## C19H16N2OS [P1]
r2SCAN+rVV10 results
elastic constant (C45): -0.4 GPa
elastic constant (C46): 0.5 GPa
elastic constant (C56): -1.9 GPa

## Hf3ZrO8 [P-1]
r²SCAN results
elastic constant (C11): 339 GPa
elastic constant (C12): 95.3 GPa
elastic constant (C13): 179 GPa
elastic constant (C22): 273 GPa
elastic constant (C23): 170 GPa
elastic constant (C33): 421 GPa

## Sc4SnBiTe2 [P2/m]
r2SCAN+rVV10 results
elastic constant (C46): 17.9 GPa

## K2Co(SeO3)2 [C2/m]
r2SCAN+U results
elastic constant (C46): 0.3 GPa

## Sr3RhN3 [P63/m]
r²SCAN results
elastic constant (C11): 115 GPa
elastic constant (C12): 44.5 GPa
elastic constant (C13): 43.7 GPa
elastic constant (C33): 152 GPa
elastic constant (C44): 37.3 GPa

## NdPdBi [F-43m]
r2SCAN+rVV10 results
elastic constant (C11): 146 GPa
elastic constant (C12): 55.1 GPa
elastic constant (C44): 38.9 GPa

## Ba8PdPt2Au [P2/m]
r²SCAN results
elastic constant (C46): 1.3 GPa

## C16H6CuN8 [P-1]
r2SCAN+rVV10 results
elastic constant (C24): 4.1 GPa
elastic constant (C25): 1.2 GPa
elastic constant (C26): -3.0 GPa
elastic constant (C34): -0.4 GPa
elastic constant (C35): 0.8 GPa
elastic constant (C36): 1.0 GPa

## BaZnAl [Cmcm]
r2SCAN+rVV10 results
remark: elastically unstable
elastic constant (C11): 69.1 GPa
elastic constant (C12): 3.6 GPa
elastic constant (C13): -6.5 GPa
elastic constant (C22): 15.9 GPa
elastic constant (C23): 10.2 GPa
elastic constant (C33): 72.8 GPa

## C22H24N4NiO8 [P-1]
r2SCAN+rVV10 results
elastic constant (C24): 20.8 GPa
elastic constant (C25): -7.2 GPa
elastic constant (C26): -7.6 GPa
elastic constant (C34): 7.9 GPa
elastic constant (C35): -2.1 GPa
elastic constant (C36): -2.4 GPa

## Cu3GeSe2S2 [C2]
r²SCAN results
elastic constant (C11): 120 GPa
elastic constant (C12): 67.2 GPa
elastic constant (C13): 52.1 GPa
elastic constant (C22): 101 GPa
elastic constant (C23): 66.6 GPa
elastic constant (C33): 117 GPa

## Hf6C5N [C2/m]
r²SCAN results
elastic constant (C44): 209 GPa
elastic constant (C55): 208 GPa
elastic constant (C66): 204 GPa
elastic constant (C15): -6.0 GPa
elastic constant (C25): 6.4 GPa
elastic constant (C35): 0.2 GPa